{"formula": "Cr2TiO6", "sg": "P42/mnm", "xc": "r²SCAN+U", "G [GPa]": 109, "tensile modulus [GPa]": 283}
{"formula": "LaRhP", "sg": "I4₁md, #109", "xc": "r²SCAN", "G [GPa]": 39.6, "tensile modulus [GPa]": 107, "lateral contraction ratio ν": 0.36, "ρ [g/cc]": 7.35, "B [GPa]": 123, "universal anisotropy index A^U": 0.05}
{"formula": "Ca₂Rh₁₂Si₇", "sg": "P3̄, #147", "xc": "r²SCAN", "ε′(633 nm)": -3.2, "optical dielectric constant (imaginary part, 633 nm)": 20}
{"formula": "BiScTe₃", "sg": "R3m, #160", "xc": "r²SCAN+rVV10", "average net Bader charge per Bi atom [e]": 0.76, "average net Bader charge per Sc atom [e]": 1.68, "average net Bader charge per Te atom [e]": -0.81}
{"formula": "Mg9Si5", "sg": "P63/m", "xc": "HSE06 + spin-orbit coupling", "intrinsic σ/τ at 300 K [×10¹⁸ per Ω m s]": 0.070, "intrinsic σ/τ at 600 K [×10¹⁸ per Ω m s]": 1.1, "intrinsic σ/τ at 900 K [×10¹⁸ per Ω m s]": 3.9}
{"formula": "Ba₄CoNbO₈", "sg": "Cmmm, #65", "case": "(1 1 0) slab, half a plane of Co termination above BaO", "xc": "r²SCAN+U", "outward displacement of the outermost Co atoms relative to the slab centre [Å]": -0.62}
{"formula": "Cs₂BaCd₂S₄", "sg": "C2/m, #12", "xc": "v2-sregTM", "calculated bandgap [eV]": 2.0}
{"formula": "RbAgMgTe₂", "sg": "Pnma, #62", "case": "temperature: 300", "xc": "Boltzmann equation in PET-MAD, on a structure that the potential relaxed and DFT didn't", "mean relative phonon linewidth at 300 K (BTE, machine-learning potential) [%]": 9.49}